r2SCAN meta-GGA run on tetragonal TaRhCoZn (space group I-4m2, #119) finished: unit cell volume = 108.7 Å³, number of formula units Z = 2
r2SCAN meta-GGA run on rhombohedral Mg2AlNbO6 (space group R3, #146) finished: unit cell volume (hexagonal axes, 30 atoms) = 304.2 Å³, volume per atom = 10.14 Å³
GGA-PBE run on tetragonal YZn12 (space group I4/mmm, #139) finished: cell volume V = 409.0 Å³, number of formula units Z = 2
DFT-LDA run on YAH (YAlO3) finished: unit cell volume (Z = 2) = 113.7 Å³
rVV10 run on triclinic C12H10Cl2CdN2O4 (space group P-1, #2) finished: volume of the unit cell = 339.6 Å³, number of formula units Z = 1, volume per atom = 10.96 Å³
GGA-PBEsol run on YRh2Zn3 (space group Pmma) finished: unit cell volume (12 atoms) = 193.4 Å³, volume per atom = 16.12 Å³
SOGGA run on low-pressure Mg3BN3 finished: cell volume V (Z = 2) = 172.9 Å³, volume per atom = 12.35 Å³
HSE06 hybrid DFT run on tetragonal ScInOSe2 (space group P4/nmm, #129) finished: unit cell volume (Z = 2) = 207.0 Å³
r2SCAN meta-GGA run on SrCa4Mg4In (space group P4/m) finished: volume of the unit cell (Z = 1) = 316.6 Å³
HSE06 hybrid DFT run on rhombohedral NaNbS3 (space group R-3, #148) finished: unit cell volume (hexagonal axes, 30 atoms) = 687.1 Å³, volume per atom = 22.90 Å³
GAM run on Ba2FeTaO6 (space group P4/mmm) (remark: not the ground state) finished: conventional cell volume (Z = 1) = 141.3 Å³
r2SCAN meta-GGA run on tetragonal La2ScPd3Sn4 (space group P-4m2, #115) finished: cell volume = 237.3 Å³, number of formula units Z = 1